1. N4NbTaV2 (space group Pmm2): optPBE-vdW conventional cell volume 79.67 Å³, number of formula units Z 1
2. AgHoS2 (space group P43212): r2SCAN unit cell volume (Z = 8) 714.9 Å³
3. CoRu5Sn6 (space group C2/m): SevenNet-l3i5 (machine-learned potential) cell volume V 466.5 Å³, number of formula units Z 2
4. CsCaHClF (space group Pmmm): vdW-DF-cx unit cell volume (5 atoms) 118.1 Å³, volume per atom 23.61 Å³
5. Cu12InSn2 (space group I4/m): PBEsol volume of the conventional unit cell 398.4 Å³, number of formula units Z 2
6. TiNbAu (space group P4/nmm): HISS+SOC volume of the conventional unit cell (Z = 2) 102.3 Å³
7. Co3NiV2 (space group Cmmm): r2SCAN unit cell volume (Z = 2) 133.4 Å³
8. CaRh2S6 (space group P-31m): PBEsol cell volume (9 atoms) 166.7 Å³, volume per atom 18.52 Å³